Within hybrid DFT (HSE06), ordered Ba0.25Sr0.75Se0.75Te0.25 (Immm, orthorhombic) is found to have a conventional cell volume of 546.7 Å³ and a number of atoms in the cell of 16.